We ran r2SCAN meta-GGA on Ba$_{2}$YF$_{7}$ [P2$_{1}$/c] and found that its nearest neighbours (Y–F) is 2.20 Å and its nearest neighbours (Ba–F) is 2.63 Å.